Calculated properties

[r²SCAN+U+rVV10] trigonal CsPuVI6 (P312, #149): conduction-band effective mass parallel to the ab plane = 49 m_e